First-principles data

At the r2SCAN level, NbRu3Si4 in R3 (on the lattice of NbCo3Si4) shows a frequency of the lowest Γ-point optical mode (negative values denote imaginary frequencies) of 172.8 cm⁻¹.
At the HSE06 level, tetragonal CaTi₂Ir₂ in I4/mmm, #139 shows a frequency of the lowest Γ-point optical mode (negative values denote imaginary frequencies) of 111.7 cm⁻¹.